Simulation summary

Task: estimate the r2SCAN+U result for CaMo(PO<sub>4</sub>)<sub>2</sub> (C2/m).
Answer: m<sub>e</sub>*[100] 7.6 mₑ and conduction-band effective mass along b 17 mₑ

Task: estimate the r2SCAN+rVV10 result for C<sub>20</sub>H<sub>36</sub>N<sub>4</sub>O<sub>4</sub>P<sub>2</sub>S<sub>4</sub> (P-1).
Answer: electron effective mass along [110] 0.64 mₑ and effective mass of electrons at an angle of 4° to [1−10] 2.1 mₑ

Q: What does r2SCAN+rVV10 give for CsSrZnCl<sub>5</sub> (C2/c)?
A: The electron effective mass m* along a direction tilted 11° from the reciprocal axis a* is 0.45 mₑ, the conduction-band effective mass along b is 0.46 mₑ and the electron effective mass in a direction tilted 11 degrees from the c axis is 0.55 mₑ.

Q: What does r2SCAN+rVV10 give for SnSO<sub>4</sub> (Pnma)?
A: The m<sub>e</sub>*[100] is 0.66 mₑ, the conduction-band effective mass along b is 1.1 mₑ and the effective electron mass in the c direction is 1.1 mₑ.

Q: What does r2SCAN+rVV10 give for Nb<sub>2</sub>PS<sub>10</sub> (P2<sub>1</sub>2<sub>1</sub>2)?
A: The effective electron mass in the c direction is 1.5 mₑ, the m<sub>e</sub>*[100] is 1.9 mₑ and the conduction-band effective mass along b is 2.9 mₑ.

Task: estimate the r2SCAN+U result for GaVO<sub>3</sub> (P6<sub>3</sub>/mmc).
Answer: ab-plane effective electron mass 3.5 mₑ and effective electron mass in the c direction 1.5 mₑ

Q: What does r2SCAN+rVV10 give for Rb<sub>3</sub>Np<sub>3</sub>ZrSe<sub>8</sub> (R-3m)?
A: The ab-plane effective electron mass is 0.42 mₑ and the effective electron mass in the c direction is 1.6 mₑ.

Q: What does r2SCAN give for SrY<sub>2</sub>RhO<sub>6</sub> (P2<sub>1</sub>/c)?
A: The conduction-band effective mass along b is 14 mₑ and the electron effective mass m* along a direction tilted 7° from the reciprocal axis a* is 32 mₑ.

Q: What does r2SCAN give for SrMnSbF (P4/nmm)?
A: The ab-plane effective electron mass is 1.6 mₑ and the effective electron mass in the c direction is 5.8 mₑ.

Q: What does r2SCAN give for VSbO<sub>4</sub> (I4<sub>1</sub>md)?
A: The ab-plane effective electron mass is 0.42 mₑ and the effective electron mass in the c direction is 0.33 mₑ.

Q: What does r2SCAN+U+rVV10 give for Rb<sub>3</sub>Mn<sub>2</sub>Br<sub>7</sub> (I4/mmm)?
A: The ab-plane effective electron mass is 0.33 mₑ and the effective electron mass in the c direction is 1.0 mₑ.

Task: estimate the r2SCAN result for PbLu2S4 (Pnma).
Answer: conduction-band effective mass along b 0.70 mₑ, m<sub>e</sub>*[100] 0.75 mₑ and effective electron mass in the c direction 1.5 mₑ

Task: estimate the r2SCAN+rVV10 result for Cs<sub>2</sub>KCd<sub>2</sub>Br<sub>7</sub> (I4/mmm).
Answer: ab-plane effective electron mass 0.28 mₑ and effective electron mass in the c direction 1.7 mₑ

Task: estimate the r2SCAN+rVV10 result for LaPuO<sub>2</sub>Br<sub>2</sub> (P4mm).
Answer: ab-plane effective electron mass 3.8 mₑ

Task: estimate the r2SCAN result for LiAcNpO<sub>5</sub> (C2/c).
Answer: effective electron mass in the c direction 1.8 mₑ

Task: estimate the r2SCAN result for LiMg<sub>2</sub>ScSe<sub>4</sub> (P2/m).
Answer: conduction-band effective mass along b 0.42 mₑ, electron effective mass along [101] 0.55 mₑ and electron effective mass along [10−1] 10 mₑ

Task: estimate the r2SCAN result for Ag<sub>2</sub>TiF<sub>7</sub> (C2/c).
Answer: m<sub>e</sub>*[100] 13 mₑ

Q: What does r2SCAN+rVV10 give for BaTm<sub>2</sub>Te<sub>4</sub> (Pnma)?
A: The conduction-band effective mass along b is 0.21 mₑ, the effective electron mass in the c direction is 0.58 mₑ and the m<sub>e</sub>*[100] is 0.99 mₑ.

Q: What does r2SCAN+U give for FeSe<sub>2</sub>O<sub>5</sub> (C2/c)?
A: The electron effective mass in a direction tilted 16 degrees from the c axis is 2.5 mₑ, the conduction-band effective mass along b is 6.9 mₑ and the electron effective mass m* along a direction tilted 16° from the reciprocal axis a* is 7.7 mₑ.

Q: What does r2SCAN+U give for Ba<sub>4</sub>FeRh<sub>2</sub>O<sub>9</sub> (P321)?
A: The effective electron mass in the c direction is 0.78 mₑ.

Q: What does r2SCAN give for Ag2(NH3)(N5)2 (P21/c)?
A: The electron effective mass in a direction tilted 12 degrees from the c axis is 9.8 mₑ, the conduction-band effective mass along b is 16 mₑ and the electron effective mass m* along a direction tilted 12° from the reciprocal axis a* is 26 mₑ.

Task: estimate the r2SCAN result for AgCuZrS3 (Pnma).
Answer: conduction-band effective mass along b 0.33 mₑ, effective electron mass in the c direction 1.2 mₑ and m<sub>e</sub>*[100] 15 mₑ

Task: estimate the r2SCAN result for RbTbMo<sub>2</sub>O<sub>8</sub> (P-3m1).
Answer: ab-plane effective electron mass 1.2 mₑ and effective electron mass in the c direction 6.5 mₑ

Q: What does r2SCAN+rVV10 give for Cs<sub>3</sub>LaNp<sub>2</sub>Te<sub>6</sub> (C2/m)?
A: The conduction-band effective mass along b is 0.47 mₑ, the m<sub>e</sub>*[100] is 0.56 mₑ and the out-of-plane (⊥ ab) electron effective mass m* is 0.67 mₑ.